Simulation summary

CaMgNbO$_{4}$F (C2/c) / r2SCAN+SOC / r2SCAN gap with SOC 5.36 eV
CsNa$_{2}$Sn$_{2}$Cl$_{7}$ (Imm2) / r2SCAN+SOC / r2SCAN gap with SOC 1.70 eV
Fr$_{2}$Se$_{2}$O$_{5}$ (Cm) / r2SCAN+SOC / r2SCAN gap with SOC 3.93 eV
GaZr$_{2}$(PO$_{4}$)$_{3}$ (R$\bar{3}$c) / r2SCAN+SOC / r2SCAN gap with SOC 4.83 eV